{"compound": "tetragonal ZnHfN2", "space_group": "#122", "method": "r2SCAN+D3(BJ)", "lowest zone-centre optic mode frequency (negative when imaginary) [cm-1]": 135.7, "average ε_∞": 6.279, "long-wavelength refractive index n_∞ averaged over polarisation directions": 2.506, "refractive index difference n_e − n_o": 0.061}
{"compound": "cubic HgZn3S4", "space_group": "#215", "method": "r²SCAN", "lowest zone-centre optic mode frequency (negative when imaginary) [cm-1]": 48.47, "mean κ_lat (T = 300 K) [W/mK]": 4.248}
{"compound": "La2Zn4AlGa3", "space_group": "C222", "method": "r²SCAN", "lowest zone-centre optic mode frequency (negative when imaginary) [cm-1]": 62.34}
{"compound": "CdZn3S3Se", "space_group": "R3m", "method": "LDA", "lowest zone-centre optic mode frequency (negative when imaginary) [cm-1]": 42.26}
{"compound": "laitakarite (Bi4Se3)", "space_group": "#166", "system": "-1.5% uniaxial strain parallel to [1-100]", "method": "MACE-MPA-0+D3(BJ) (machine-learned potential)", "lowest zone-centre optic mode frequency (negative when imaginary) [cm-1]": 34.24}
{"compound": "PbAs2O6", "space_group": "P-31m", "system": "at 7.5 GPa", "method": "PBEsol", "lowest zone-centre optic mode frequency (negative when imaginary) [cm-1]": 103.0, "average ε_∞": 4.577, "long-wavelength refractive index n_∞ averaged over polarisation directions": 2.139, "refractive index difference n_e − n_o": -0.005, "experimental value": "PbAs2O6 (P-31m) at ambient pressure: refractive index 2.2 (mean index, visible light)"}
{"compound": "tetragonal NiAgCu2", "space_group": "#119", "method": "HISS", "lowest zone-centre optic mode frequency (negative when imaginary) [cm-1]": 123.7}
{"compound": "monoclinic mercury(II) cyanamide", "space_group": "#14", "system": "(010) in-plane biaxial strain of +3%", "method": "r2SCAN+rVV10", "lowest zone-centre optic mode frequency (negative when imaginary) [cm-1]": 28.52}
{"compound": "Mg3ZnSTe3", "space_group": "R3m", "method": "PBEsol", "lowest zone-centre optic mode frequency (negative when imaginary) [cm-1]": 54.19}
{"compound": "monoclinic MgPt2Si2", "space_group": "#12", "method": "r²SCAN", "lowest zone-centre optic mode frequency (negative when imaginary) [cm-1]": 100.3}
{"compound": "InGa2AlSb2As2", "space_group": "Cm", "system": "-3% uniaxial strain along [001], other dimensions held", "method": "HSE06", "lowest zone-centre optic mode frequency (negative when imaginary) [cm-1]": 48.54}
{"compound": "trigonal YScCu2Ge2", "space_group": "#156", "system": "with the lattice vectors of YScAu2Ge2", "method": "PBEsol", "lowest zone-centre optic mode frequency (negative when imaginary) [cm-1]": 73.58}